First-principles data

formula  space group  case  theory  remark  result
Hf2Co21B6  Fm-3m  -  PBEsol+DMFT at 600 K with a fixed double counting, paramagnetic  -  DMFT gap in the paramagnetic phase 0.0 eV; DMFT mass renormalization 1.82; γ_DMFT per f.u. 256.9 mJ/(mol K²); largest DMFT instantaneous local moment m_inst along the spin quantisation axis 1.67 μ_B; maximum persistent local magnetic moment along one axis in the paramagnetic state (DMFT) 0.85 μ_B
Ni3V5Te8  Pm  double counting: fixed, bands: pbesol, kelvin: 600  PBEsol+DMFT at 600 K with a fixed double counting, paramagnetic  -  DMFT gap in the paramagnetic phase 0.0 eV; DMFT mass renormalization 1.90; γ_DMFT per f.u. 67.7 mJ/(mol K²); maximum persistent local magnetic moment along one axis in the paramagnetic state (DMFT) 1.17 μ_B; largest DMFT instantaneous local moment m_inst along the spin quantisation axis 2.26 μ_B
Fe3Ti4Zn5  No. 187  double counting: fixed, bands: r2scan, kelvin: 600  r²SCAN+DMFT at 600 K with a fixed double counting, paramagnetic  -  DMFT gap in the paramagnetic phase 0.0 eV
AlCrGa2Ru4  No. 166  -  PBEsol+DMFT at 600 K with a fixed double counting, paramagnetic  -  DMFT gap in the paramagnetic phase 0.0 eV; DMFT mass renormalization 2.00; γ_DMFT per f.u. 58.8 mJ/(mol K²); DMFT instantaneous local magnetic moment 2.57 μ_B; local magnetic moment at long times in dynamical mean-field theory 1.80 μ_B
Fe5Sn7  I4mm  -  r²SCAN+DMFT at 600 K with a fixed double counting, paramagnetic  -  DMFT gap in the paramagnetic phase 0.0 eV; largest DMFT instantaneous local moment m_inst along the spin quantisation axis 2.22 μ_B; local magnetic moment at long times in dynamical mean-field theory 1.57 μ_B
Fe7Hf2Nb2Rh  No. 160  double counting: fixed, bands: r2scan, kelvin: 600  r²SCAN+DMFT at 600 K with a fixed double counting, paramagnetic  -  DMFT gap in the paramagnetic phase 0.0 eV; maximum persistent local magnetic moment along one axis in the paramagnetic state (DMFT) 0.84 μ_B; largest DMFT instantaneous local moment m_inst along the spin quantisation axis 1.99 μ_B
As10Ba5Fe8Ru2  No. 87  double counting: fixed, bands: r2scan, kelvin: 600  r²SCAN+DMFT at 600 K with a fixed double counting, paramagnetic  -  DMFT gap in the paramagnetic phase 0.0 eV; maximum persistent local magnetic moment along one axis in the paramagnetic state (DMFT) 1.20 μ_B; largest DMFT instantaneous local moment m_inst along the spin quantisation axis 2.15 μ_B
Mn4B3N  P-6m2  double counting: fixed, bands: pbesol, kelvin: 600  PBEsol+DMFT at 600 K with a fixed double counting, paramagnetic  -  DMFT gap in the paramagnetic phase 0.0 eV; DMFT mass renormalization 1.38; γ_DMFT per f.u. 16.4 mJ/(mol K²); local magnetic moment at long times in dynamical mean-field theory 0.26 μ_B; largest DMFT instantaneous local moment m_inst along the spin quantisation axis 1.91 μ_B
AlCo2Fe6  No. 148  double counting: fixed, bands: r2scan, kelvin: 600  r²SCAN+DMFT at 600 K with a fixed double counting, paramagnetic  -  DMFT gap in the paramagnetic phase 0.0 eV; maximum persistent local magnetic moment along one axis in the paramagnetic state (DMFT) 1.80 μ_B; largest DMFT instantaneous local moment m_inst along the spin quantisation axis 2.33 μ_B
Co2Ni2PdAs  Cmcm  double counting: fixed, bands: r2scan, kelvin: 600  r²SCAN+DMFT at 600 K with a fixed double counting, paramagnetic  -  DMFT gap in the paramagnetic phase 0.0 eV; maximum persistent local magnetic moment along one axis in the paramagnetic state (DMFT) 0.83 μ_B; largest DMFT instantaneous local moment m_inst along the spin quantisation axis 1.63 μ_B
CdCoTb4  No. 216  -  r²SCAN+DMFT at 600 K with a fixed double counting, paramagnetic  4f levels left out; 4f moments left out  DMFT gap in the paramagnetic phase 0.0 eV; DMFT mass renormalization 1.03; γ_DMFT per f.u. 9.4 mJ/(mol K²); largest DMFT instantaneous local moment m_inst along the spin quantisation axis 1.37 μ_B; maximum persistent local magnetic moment along one axis in the paramagnetic state (DMFT) 0.04 μ_B
CoNiS4  No. 14  double counting: fixed, bands: pbesol, kelvin: 600  PBEsol+DMFT at 600 K with a fixed double counting, paramagnetic  -  DMFT gap in the paramagnetic phase 0.0 eV; DMFT mass renormalization 2.17; γ_DMFT per f.u. 25.9 mJ/(mol K²); maximum persistent local magnetic moment along one axis in the paramagnetic state (DMFT) 0.65 μ_B; largest DMFT instantaneous local moment m_inst along the spin quantisation axis 1.49 μ_B